Simulation summary

DFT-r2SCAN run on Ba3Ag9Au2 (Immm) finished: mean Bader basin volume (Ba) = 26.2 Å³, mean Bader basin volume (Ag) = 23.1 Å³, mean Bader basin volume (Au) = 25.8 Å³
DFT-r2SCAN run on Ag1 Hg1 O4 V1 (#5) finished: r2SCAN gap without the coupling = 1.67 eV
PET-OMAD-S (machine-learned potential) run on Li3 Tl1 (#225), (111)-plane biaxial strain: +1% finished: energy relative to the unstrained cell = 0.658 meV/atom, mean in-plane stress, positive in tension = 0.594 GPa
DFT-r2SCAN run on Mo1 Nb1 Pt1 Rh1 (#47) finished: states at the Fermi level = 0.48 per eV per atom